Computed values

CuPt-ordered In$_{0.5}$Ga$_{0.5}$P (space group No. 160) was studied in r2SCAN, where its mean static permittivity equals 12.4, its mean polar phonon equals 44 meV and its mean phonon equals 28 meV.

Within r2SCAN, cubic ordered In$_{0.875}$Ga$_{0.125}$P (space group No. 216) is found to have a mean static permittivity of 12.5, a mean polar phonon of 43 meV and a mean phonon of 26 meV.

monoclinic strontium orthogermanate (space group No. 14) was studied in r2SCAN, where its mean static permittivity equals 12.2, its mean polar phonon equals 50 meV and its mean phonon equals 39 meV.

Within r2SCAN, wurtzite gallium phosphide (space group No. 186) is found to have a mean static permittivity of 11.1, a mean polar phonon of 49 meV and a mean phonon of 31 meV. Experiment gives GaP (cubic, F-43m) a static permittivity of 11.1.